[PET-MAD-S 1.6+D3(BJ) (machine-learned potential)] monoclinic HfSe2 [No. 12]: unit cell volume (Z = 2) = 150.7 Å³, volume per atom = 25.11 Å³
[MACE-MPA-0 (machine-learned potential)] HfTi2VSi4 [Pmm2]: unit cell volume = 121.5 Å³, number of formula units Z = 1, volume per atom = 15.19 Å³
[PBEsol] orthorhombic ordered In0.5Al0.5N [No. 31]: unit cell volume = 101.9 Å³, number of atoms in the cell = 8, volume per atom = 12.73 Å³
[r²SCAN] trigonal SiC [No. 156]: unit cell volume (Z = 8) = 167.7 Å³
[SevenNet-l3i5 (machine-learned potential)] SnCl2 [P21/m]: unit cell volume (6 atoms) = 190.1 Å³
[PBEsol] tetragonal InAl2P2As [No. 119]: unit cell volume (12 atoms) = 273.7 Å³, volume per atom = 22.81 Å³
[r2SCAN+rVV10] tetragonal AgBe2AlTe4 [No. 82]: unit cell volume = 415.8 Å³, number of atoms in the cell = 16, volume per atom = 25.99 Å³
[r²SCAN] hexagonal Co2PdNi [No. 187]: unit cell volume (Z = 2) = 95.50 Å³
[LDA] tetragonal HfSiO4 [No. 141]: unit cell volume = 252.0 Å³, number of atoms in the cell = 24
[HSE06] BaN6 [P21/m]: unit cell volume (14 atoms) = 231.0 Å³, volume per atom = 16.50 Å³
[PET-OMat-S (machine-learned potential)] tetragonal In4NPSbAs [No. 82]: unit cell volume (Z = 2) = 416.6 Å³, volume per atom = 26.04 Å³
[MACE-MPA-0 (machine-learned potential)] orthorhombic TiHf2VO8 [No. 21]: unit cell volume (24 atoms) = 310.4 Å³, volume per atom = 12.93 Å³
[r2SCAN+rVV10] monoclinic Li2TlAg3Br6 [No. 12]: unit cell volume (24 atoms) = 612.0 Å³, volume per atom = 25.50 Å³
[HSE06] orthorhombic In5N2PSb2 [No. 44]: unit cell volume (Z = 2) = 476.3 Å³
[r²SCAN] Ca5Sn3 [I4/mcm]: unit cell volume = 982.7 Å³, number of atoms in the cell = 32
[r²SCAN] orthorhombic BaCo2Ga4 [No. 65]: unit cell volume = 282.9 Å³, number of formula units Z = 2